DFT results

When CoB₂O₄ (I4̄) (double counting: following, kelvin: 600) is calculated with PBEsol+DMFT at 600 K, paramagnetic, the paramagnetic bandgap Eg calculated with DMFT is 5.5 eV, the max. long-lived local moment mz (DMFT, PM phase) is 2.9 Bohr magnetons and the largest DMFT instantaneous on-site magnetic moment (z component) is 2.90 Bohr magnetons.

When KCrO2 (R-3m) (double counting: following, kelvin: 600) is calculated with PBEsol+DMFT at 600 K, paramagnetic, the paramagnetic bandgap Eg calculated with DMFT is 2.7 eV, the max. long-lived local moment mz (DMFT, PM phase) is 2.9 Bohr magnetons and the largest DMFT instantaneous on-site magnetic moment (z component) is 3.08 Bohr magnetons.